* Sr3Si2SnGe in Imm2, orthorhombic: r2SCAN meta-GGA density 4.319 g cm⁻³, average nearest-neighbor distance 2.848 Å, lattice constant a 4.258 Å, b 4.855 Å, c lattice constant 18.98 Å, average of the 3 shortest interatomic distances from the Si site 2.523 Å
* Fm-3m SrF2(110) deposited on Pa-3 PtP2(100), fit 2: r²SCAN+rVV10 with HSE06 band edges band offset VBM(SrF2) − VBM(PtP2) -4.12 eV, band offset CBM(SrF2) − CBM(PtP2) 3.19 eV
* HgCd2S3 in Cc, monoclinic: HSE06 hybrid DFT theoretical band gap 1.52 eV
* La2Co2SiC in Immm, orthorhombic: r2SCAN meta-GGA ρλ along the worst axis 58.3 ×10⁻¹⁶ Ω m²
* CaMn6As4 in P-6m2, hexagonal: r2SCAN meta-GGA modulus of rigidity (G) 46.8 GPa, E-modulus 113 GPa, Poisson's coefficient ν 0.21, density 5.85 g cm⁻³, bulk modulus −V(∂P/∂V) 65.2 GPa, universal anisotropy index A^U 0.03
* Fm-3m Ag(111) deposited on Cmce BaB2Se6(001): r²SCAN+rVV10 smallest cross-interface atomic separation 2.66 Å, interfacial dipole -0.118 eV
* Cs2PbCd2S4 in C2/m: r²SCAN+rVV10 Cs 5p electron count per atom (filled states) 6.0, cesium 5p band centre (filled states only, valence band top at zero) -8.33 eV, Pb 6s electron count per atom (filled states) 2.0, lead 6s band centre (filled states only, valence band top at zero) -6.80 eV, Pb 6p electron count per atom (filled states) 1.6, Cd 4d electron count per atom (filled states) 10
* TlAgPuCl6 in P-31c, trigonal: r²SCAN+rVV10 mh* (ab plane) 2.6 m₀, hole effective mass along [001] 2.9 m₀
* Tl4USe4 in C2/m, monoclinic: r²SCAN+rVV10 average volume per atom 30.4 Å³/atom
* Na2TiN2 in P-3m1, trigonal: r²SCAN+SOC average volume per atom 15.0 Å³/atom
* CsCl-type TlBr in Pm-3m, cubic: PET-OMat (a learned potential that was trained on PBE), at its own relaxed structure and not DFT's heat of formation -0.85 eV per atom [experiment: formation enthalpy -173.2 kJ/mol (298.15 K)]
* Ca4In5Sn2 in P2/m: r2SCAN meta-GGA real relative permittivity (n² − k²) at 633 nm -11, optical dielectric constant (imaginary part, 633 nm) 17
* KFeAs2O7 in P-1, triclinic: r²SCAN+U E above hull 0.0 meV/atom, density 3.77 g cm⁻³ [experiment: density 3.799 g/cm³ (single crystal, calculated from X-ray cell, X-ray diffraction)]
* type-d KCuF3: r²SCAN+U largest local spin moment inside an integration sphere 0.79 μ_B, energy difference E_non-AM − EAM between the most stable non-altermagnetic and altermagnetic orders -28 meV per magnetic atom [experiment: ordered moment 0.45 μB (tetragonal D4h^5, for Cu, 4.2 K)]
* WRh2Ir in Amm2: r2SCAN meta-GGA σ_abs/V for a small spherical nanoparticle in water at λ = 400–700 nm 5.6 μm²/μm³, σ_abs/V for a small spherical nanoparticle in water at λ = 700–1350 nm 3.0 μm²/μm³
* Ca3Mg8Zn3 in Immm, orthorhombic: r2SCAN meta-GGA imaginary part of the interband dielectric function at 0.5 eV 126, imaginary part of the interband dielectric function at 0.75 eV 72, imaginary part of the interband dielectric function at 1 eV 41, imaginary part of the interband dielectric function at 1.25 eV 24, imaginary part of the interband dielectric function at 1.5 eV 16, imaginary part of the interband dielectric function at 2 eV 9.1
* La2ScZrO in P4/mmm: r2SCAN meta-GGA magnitude of the Sc quadrupole coupling constant 43.8 MHz, highest Sc NQR frequency 9.39 MHz, principal EFG component Vzz at the Zr site 5.53 ×10²¹ V/m², asymmetry parameter of the electric field gradient at Zr 0.00, magnitude of the Zr quadrupole coupling constant 23.5 MHz, highest Zr NQR frequency 7.06 MHz
* SrAg in Pnma, orthorhombic: r2SCAN meta-GGA Ag 4d electron count per atom (filled states) 9.9, mean energy of the filled silver 4d states measured from the Fermi level -5.01 eV
* Fm-3m ScSe(100) on I4/mmm Na2HgO2(001): r²SCAN+rVV10 (remark: this method failed a lab check: work of separation) ideal work of separation (W_sep) 0.68 J/m^2
* alpha-quartz SiO2 in P3221, trigonal, Na–C complex (Na_i–C_Si): HSE06 hybrid DFT (remark: the host may rearrange around C_Si–Na_i(-2); some electrons of C_Si–Na_i(-2) may be the host's own; C_Si–Na_i can rearrange into a lower defect; some electrons of C_Si(-2) may be the host's own; the host may rearrange around C_Si(-2); the host may rearrange around Na_i(-1)) pair binding energy for n-type limit, EF = Ec (positive if bound) 2.05 eV
* FeRuSi4 in P4/mmm, tetragonal, 1 + 1 superlattice: rMS-RPBEl heat of formation -0.35 eV per atom
* Ag3BO3 in P63/mmc, hexagonal: HSE06 hybrid DFT theoretical band gap 0.63 eV
* BiMg2HfO6 in R3, rhombohedral: r2SCAN meta-GGA net magnetic moment μ 0.10 μB/atom
* Y2Ir5GaB2 in P4/mbm, tetragonal: r2SCAN meta-GGA asymmetry parameter of the electric field gradient at B 0.72, highest B NQR frequency 0.151 MHz